r2SCAN+rVV10 with HSE06 band edges predicts that AlSb(110) contacted by Ti₅Al₂C₃(0001) (remark: this method failed a lab check: a barrier's change between two metals on one substrate) has an electron barrier of 0.82 eV and a hole barrier of 0.74 eV.